- KNa2Au3SbP [R3m]: DFT-PBEsol unit cell volume (hexagonal axes) 580.1 Å³, number of formula units Z 3
- wolframite-type ScNbO4: MACE-MPA-0 (machine-learned potential) unit cell volume (Z = 2) 144.8 Å³
- Li2ZnMo2O8 [P1]: r²SCAN+U unit cell volume 588.1 Å³, number of atoms in the cell 39
- ordered Mg0.5Zn0.5Se0.875Te0.125 [P3m1]: PET-OMat-S (machine-learned potential) unit cell volume (16 atoms) 417.8 Å³, volume per atom 26.11 Å³
- YbZn2As2 [P-3m1]: DFT-PBEsol unit cell volume (5 atoms) 98.91 Å³, volume per atom 19.78 Å³
- MgGeSn2O6 [R3]: MACE-MPA-0 (machine-learned potential) unit cell volume (hexagonal axes) 379.6 Å³, number of formula units Z 3
- orthorhombic BaI2: DFT-r2SCAN unit cell volume (12 atoms) 518.8 Å³
- Gd2O3 [R-3c]: DFT-HSE06 unit cell volume (hexagonal axes) 459.9 Å³, number of atoms in the cell 30